Calculated properties

compound & symmetry & method & remark & result \\
\hline
NaLaVO$_{4}$ & No. 129 & r2SCAN+U & - & largest atomic magnetic moment 0.70 Bohr magnetons; net magnetization 0.00 T; energy change from FM to the most stable non-FM ordering -35 meV per magnetic atom \\
SrVF$_{6}$ & No. 148 & r2SCAN+rVV10 & the magnetic order is undecided & largest atomic magnetic moment 0.76 Bohr magnetons; net magnetization 0.12 T; energy change from FM to the most stable non-FM ordering 0.0 meV per magnetic atom \\
MgMnInTe3 & P3m1 & r2SCAN+rVV10 & - & largest atomic magnetic moment 4.29 Bohr magnetons; net magnetization 0.00 T; energy change from FM to the most stable non-FM ordering -224 meV per magnetic atom \\
MnRhO$_{3}$ & No. 33 & r2SCAN+U & the magnetic order is undecided & largest atomic magnetic moment 3.45 Bohr magnetons; net magnetization 0.93 T; energy change from FM to the most stable non-FM ordering 0.0 meV per magnetic atom \\
YSc$_{2}$Te$_{3}$ & No. 194 & r²SCAN & - & largest atomic magnetic moment 0.18 Bohr magnetons; net magnetization 0.04 T; unsigned degree of spin polarisation at E$_{F}$ 11 %; energy change from FM to the most stable non-FM ordering 11.1 meV per magnetic atom \\
InMo$_{4}$S$_{8}$ & No. 216 & r²SCAN & - & largest atomic magnetic moment 0.18 Bohr magnetons; net magnetization 0.05 T; energy change from FM to the most stable non-FM ordering 1 meV per magnetic atom \\
Cu$_{2}$CoO$_{4}$ & No. 2 & r2SCANh & - & largest atomic magnetic moment 0.68 Bohr magnetons; net magnetization 0.16 T; energy change from FM to the most stable non-FM ordering 480 meV per magnetic atom \\
Zr$_{2}$Fe$_{3}$Co & No. 166 & GGA-PBE & - & largest atomic magnetic moment 1.63 Bohr magnetons; net magnetization 0.00 T; unsigned degree of spin polarisation at E$_{F}$ 0.0 %; energy change from FM to the most stable non-FM ordering -3 meV per magnetic atom \\
HgGa$_{2}$CrCl$_{8}$ & No. 81 & r2SCAN+U & - & largest atomic magnetic moment 3.37 Bohr magnetons; net magnetization 0.00 T; energy change from FM to the most stable non-FM ordering -65 meV per magnetic atom \\
Tl$_{2}$Ni$_{2}$Te$_{3}$ & No. 139 & r2SCAN+rVV10 & the magnetic order is undecided & largest atomic magnetic moment 0.58 Bohr magnetons; net magnetization 0.00 T; unsigned degree of spin polarisation at E$_{F}$ 0.0 %; energy change from FM to the most stable non-FM ordering -2 meV per magnetic atom \\
LuFe$_{2}$Ge$_{2}$ & No. 57 & r²SCAN & - & largest atomic magnetic moment 2.59 Bohr magnetons; net magnetization 0.00 T; unsigned degree of spin polarisation at E$_{F}$ 0.0 %; energy change from FM to the most stable non-FM ordering -179 meV per magnetic atom \\
CoRh9 & C2/m & r²SCAN & - & largest atomic magnetic moment 2.20 Bohr magnetons; net magnetization 0.00 T; unsigned degree of spin polarisation at E$_{F}$ 0.0 %; energy change from FM to the most stable non-FM ordering -27 meV per magnetic atom \\